First-principles data

Crystal; Space group; Functional; Net moment [μB/formula unit]
CsK4BaMg8Ga8(NO)F48·2H2O; P1; DFT (r2SCAN); 0.00
L10 FeNi; P4/mmm; DFT (LDA); 3.20
trigonal GeSb4Se4; P-3m1; optB86b-vdW; 0.00
monoclinic BaCsO3Pd; C2/m; DFT (r2SCAN); 0.00